First-principles data

Task: estimate the HSE06 result for the (010) surface of Hg3S2Se (Cmc21) (7.3 Å film).
Answer: VBM depth below vacuum 6.0 eV

Q: What does SevenNet-l3i5 (machine-learned potential) give for Ti<sub>3</sub>FeRu<sub>5</sub>Si<sub>3</sub> (#44)?
A: The bulk elastic modulus is 260 GPa.

Task: estimate the PBEsol result for NbV<sub>2</sub> (#227).
Answer: N(E) within ~0.2 eV of E<sub>F</sub> 1.468 states/eV per atom, shear modulus (VRH average) 28.73 GPa, Young's modulus E in the Hill approximation 82.23 GPa, c<sub>11</sub> 236.0 GPa, c<sub>12</sub> 181.0 GPa and c<sub>44</sub> 29.56 GPa

Q: What does r2SCAN give for Sn on Zn's site in wurtzite ZnO (P63mc) (remark: at or just beyond a band edge in HSE06)?
A: The E(+/0) - E<sub>VBM</sub> is 1.53 eV.

Q: What does r2SCAN+SOC give for SbSe<sub>2</sub> (#12) (remark: The undoped crystal's own electrons and holes change the coefficient by 10 μV/K or more up to 10¹⁹ per cm³ at 900 K, and the second set's often at heavier doping and lower temperature too. Those values hang on the gap, and on giving electrons and holes the same relaxation time. r2SCAN usually makes a gap too narrow. HSE06 gives these bands a gap of 1.14 eV)?
A: The S (undoped, 600 K) is -122 μV K⁻¹ and the S (undoped, 900 K) is -89 μV K⁻¹.

Q: What does r2SCAN+U+rVV10 give for K2PbVCl8 (P2/m)?
A: The E<sub>hull</sub> is 120 meV/atom, the ρ is 2.92 g/cm^3 and the ΔE<sub>f</sub> with SOC is -1.516 eV/atom.

Task: estimate the r2SCAN result for ordered NaAuSe<sub>0.5</sub>S<sub>0.5</sub> (#38).
Answer: electron effective mass along the a axis 0.40 m_e, electron effective mass along b 0.56 m_e and effective electron mass in the c direction 0.63 m_e

Q: What does HSE06 give for SrZn2As2 (Pnma)?
A: The calculated minimum direct band gap is 1.10 eV and the calculated electronic band gap E<sub>g</sub> with SOC included is 1.02 eV.

Q: What does r2SCAN+rVV10 give for C<sub>5</sub>H<sub>6</sub>NO<sub>3</sub>P (#33)?
A: The m<sub>h</sub>* along a is 2.9 m_e and the m<sub>h</sub>* along b is 19 m_e.

Task: estimate the HSE06 result for ordered InSb<sub>0.125</sub>As<sub>0.875</sub> (#216).
Answer: calculated electronic band gap 0.2 eV

Task: estimate the MACE-MPA-0 (machine-learned potential) result for Al<sub>6</sub>NP<sub>4</sub>As (#156).
Answer: mean atomic volume 19 A^3/atom

Task: estimate the r2SCAN+rVV10 result for melt-quenched amorphous silicon aluminum oxynitride (Al/(Si+Al) = 0.21, N/(N+O) = 0.7) (remark: a learned potential made the glass).
Answer: harmonic phonon specific heat at 100 K 0.183 J g⁻¹ K⁻¹, harmonic phonon specific heat at 150 K 0.338 J g⁻¹ K⁻¹, harmonic phonon specific heat at 200 K 0.481 J g⁻¹ K⁻¹, harmonic phonon specific heat at 250 K 0.604 J g⁻¹ K⁻¹, harmonic phonon specific heat at 300 K 0.708 J g⁻¹ K⁻¹ and harmonic phonon specific heat at 400 K 0.864 J g⁻¹ K⁻¹

Task: estimate the r2SCAN result for CeSm<sub>2</sub>Ru<sub>2</sub> (#15) (remark: 4f moments left out).
Answer: net magnetization 0.0 Bohr magnetons per atom

Task: estimate the MACE-MPA-0 (machine-learned potential) result for PtAu<sub>2</sub>Cu<sub>9</sub> (#164).
Answer: E<sub>form</sub> -0.1 eV/atom

Q: What does r2SCAN give for YHfGe<sub>2</sub>N<sub>5</sub> (#14)?
A: The E<sub>form</sub> is -0.9 eV/atom.

Q: What does r2SCAN give for TbAgSe<sub>2</sub> (#109) (remark: 4f levels left out)?
A: The ∂E<sub>g</sub>/∂p is 4.0 meV/GPa, the calculated bandgap volume deformation potential α<sub>V</sub> is -0.21 eV and the bulk modulus under hydrostatic loading is 52.2 GPa.